Calculated properties

Calculations on VTaCSe2 (P3m1, trigonal) with rVV10 yield a bulk elastic modulus of 69 GPa.